Computed values

r²SCAN run on orthorhombic EuPdGa₃ [Cmcm] finished: bulk modulus = 83 GPa